Simulation summary

r²SCAN gives iron cobalt arsenide (Fe3CoAs4) [Pm, no. 6] a mean net atomic charge of Fe from Bader analysis of 0.48 e, a mean net atomic charge of Co from Bader analysis of 0.19 e and a mean net atomic charge of As from Bader analysis of -0.41 e.